Si2ON2 [Cc] | r²SCAN | magnetic moment 0.0 μB per atom
LiCoTaSe4 [R3m] | PBEsol | magnetic moment 0.0 μB per atom
LiGaAl [Cmmm] | PBEsol | magnetic moment 0.0 μB per atom
Cs2LiInF6 [P-3m1] | r²SCAN | magnetic moment 0.0 μB per atom
GdCdAlTiO6 [P-1] | r2SCAN+U | magnetic moment 0.0 μB per atom
Tl2Ag3InTe4 [Pmc21] | r2SCAN+rVV10 | magnetic moment 0.0 μB per atom
LiScIr2 [Fm-3m] | r²SCAN | magnetic moment 0.0 μB per atom
Nb7Pt [F4132] | r²SCAN | magnetic moment 0.0 μB per atom